{"formula": "Ca3Ga3TaSi2O14", "sg": "P321", "xc": "an optimally tuned hybrid (PBE-based, with a spin-orbit correction)", "calculated E_g^dir − E_g (optimally tuned hybrid) [eV]": 0.10}
{"formula": "BiPdNbO5", "sg": "#6", "xc": "an optimally tuned hybrid (PBE-based, with a spin-orbit correction)", "calculated E_g^dir − E_g (optimally tuned hybrid) [eV]": 0.38}
{"formula": "LaP3O9 (lanthanum metaphosphate)", "sg": "#20", "xc": "an optimally tuned hybrid (PBE-based, with a spin-orbit correction)", "calculated E_g^dir − E_g (optimally tuned hybrid) [eV]": 0.00}
{"formula": "CdSnTeO6", "sg": "P312", "xc": "an optimally tuned hybrid (PBE-based, with a spin-orbit correction)", "calculated E_g^dir − E_g (optimally tuned hybrid) [eV]": 0.46}
{"formula": "K2NaInO3", "sg": "#67", "xc": "an optimally tuned hybrid (PBE-based, with a spin-orbit correction)", "calculated E_g^dir − E_g (optimally tuned hybrid) [eV]": 0.00}
{"formula": "SrIn2O4 (strontium indate)", "sg": "#62", "xc": "an optimally tuned hybrid (PBE-based, with a spin-orbit correction)", "calculated E_g^dir − E_g (optimally tuned hybrid) [eV]": 0.06}
{"formula": "TlScOF2", "sg": "#123", "xc": "an optimally tuned hybrid (PBE-based, with a spin-orbit correction)", "calculated E_g^dir − E_g (optimally tuned hybrid) [eV]": 0.80}
{"formula": "PbBiO2F", "sg": "#11", "xc": "an optimally tuned hybrid (PBE-based, with a spin-orbit correction)", "calculated E_g^dir − E_g (optimally tuned hybrid) [eV]": 0.11}